Computed values

SnAg2BaS4 (I222) by PBE0 => volume of the unit cell 409.6 Å³, number of formula units Z 2
W4RbCsS12 (F-43m) by GGA-PBEsol => volume of the unit cell 1938 Å³, number of formula units Z 4
L12 SnPt3 by r²SCAN => volume of the unit cell (4 atoms) 65.44 Å³
Pd2CuTe2 (Ibam) by r²SCAN => volume of the unit cell (20 atoms) 391.6 Å³
Al2RhRu2Ti (P4mm) by r²SCAN => volume of the unit cell 82.19 Å³, number of formula units Z 1, volume per atom 13.70 Å³
Sn5La8Te (I-4) by r²SCAN => volume of the unit cell 945.3 Å³, number of formula units Z 2
In2PdF6 (Fm-3m) by SevenNet-l3i5 (machine-learned potential) => volume of the unit cell (36 atoms) 564.0 Å³, volume per atom 15.67 Å³
Ba4Cl3FAt4 (I-42m) by rVV10 => volume of the unit cell (24 atoms) 855.2 Å³, volume per atom 35.64 Å³
Ni6FeOs (C2/m) by GGA-PBE => volume of the unit cell (Z = 2) 182.6 Å³
ilmenite-type AgSbO3 by r²SCANh => volume of the unit cell (hexagonal axes, Z = 6) 411.3 Å³
PbBaO3 (R3m) by PET-OMat-S (machine-learned potential) => volume of the unit cell (hexagonal axes, 15 atoms) 247.2 Å³
Ga2NiRh3 (P-3m1) by GGA-PBEsol => volume of the unit cell 77.75 Å³, number of atoms in the cell 6
CdCaH (P4/nmm) by r²SCAN => volume of the unit cell (Z = 2) 116.5 Å³
Fe2Pr2O3S2 (I4/mmm) by r²SCAN => volume of the unit cell 288.2 Å³, number of formula units Z 2, volume per atom 16.01 Å³
Al10Cu2MoW3 (P4/mmm) by r²SCAN => volume of the unit cell 231.4 Å³, number of formula units Z 1
ZrHf2GeO8 (R3m) by r²SCAN => volume of the unit cell (hexagonal axes, Z = 3) 374.6 Å³